GGA-PBEsol gives Zr2Ti2Ru in R-3m a unit cell volume (hexagonal axes, 15 atoms) of 267.8 Å³ and a volume per atom of 17.85 Å³.
r²SCAN predicts that NaPt4Sb2 in R-3m has a volume of the unit cell (hexagonal axes, Z = 3) of 419.7 Å³.
r²SCAN predicts that AcAlO3 in #221 has a unit cell volume of 57.65 Å³ and a number of formula units Z of 1.
PET-MAD-S 1.6+D3(BJ) (machine-learned potential) predicts that Al3PAs2 in Cm has a cell volume of 522.8 Å³, a number of atoms in the cell of 24 and a volume per atom of 21.78 Å³.
r2SCAN+D3(BJ) gives Pt2SSe3 in #6 a volume of the unit cell of 122.6 Å³ and a number of atoms in the cell of 6.
HSE predicts that V7Re in #139 has a unit cell volume (Z = 2) of 210.3 Å³.
GGA-PBEsol predicts that U3O8 in #162 has a cell volume V of 146.6 Å³, a number of formula units Z of 1 and a volume per atom of 13.32 Å³.
GGA-PBEsol predicts that wurtz-stannite AgCd2GaSe4 has a unit cell volume (Z = 2) of 419.0 Å³ and a volume per atom of 26.19 Å³.
SevenNet-l3i5 (machine-learned potential) predicts that MgCdZnSe3 in P3m1 has a cell volume V of 161.1 Å³ and a number of atoms in the cell of 6.
PET-MAD-S 1.6 (machine-learned potential) predicts that Hf4AlN3 in #194 has a cell volume (16 atoms) of 217.7 Å³.
MACE-MPA-0 (machine-learned potential) gives Ta3SeS3 in #8 a volume of the conventional unit cell (14 atoms) of 253.7 Å³ and a volume per atom of 18.12 Å³.
r²SCAN predicts that Ca2CdIn in #123 has a unit cell volume of 111.9 Å³ and a number of atoms in the cell of 4.
PET-OMat-S (machine-learned potential) gives Fe3Pt2 in #139 a unit-cell volume (Z = 2) of 136.6 Å³ and a volume per atom of 13.66 Å³.
GGA-PBEsol predicts that ZrVGe in #139 has a unit cell volume (Z = 4) of 197.5 Å³.
PET-MAD-S 1.6 (machine-learned potential) gives Hg3Zn3SeTe5 in #156 a volume of the unit cell (Z = 1) of 371.4 Å³.
HSEsol predicts that Ti3N in #65 has a conventional cell volume (Z = 2) of 105.8 Å³ and a volume per atom of 13.23 Å³.
PET-OMat-S (machine-learned potential) predicts that Al2In2PAs3 in #12 has a volume of the unit cell of 328.5 Å³ and a number of formula units Z of 2.
HSE gives Cd4BeTe5 in R3m a unit cell volume (hexagonal axes) of 981.1 Å³, a number of atoms in the cell of 30 and a volume per atom of 32.70 Å³.
PBE0 gives Cs5P5Se12 in #81 a cell volume (Z = 2) of 1571 Å³.
SG4 gives Nb2W in #139 a unit cell volume (6 atoms) of 100.9 Å³ and a volume per atom of 16.81 Å³.
GGA-PBEsol gives pyrite-type PdN2 in Pa-3 a cell volume of 115.4 Å³, a number of formula units Z of 4 and a volume per atom of 9.617 Å³.
r²SCAN gives MgZn7S8 in #121 a cell volume of 637.0 Å³ and a number of formula units Z of 2.
r2SCAN+rVV10 predicts that MoOI3 in #136 has a unit-cell volume (Z = 4) of 582.8 Å³.
PET-OMAD-S (machine-learned potential) predicts that Cs2SCl6 in #225 has a unit cell volume of 1052 Å³, a number of formula units Z of 4 and a volume per atom of 29.22 Å³.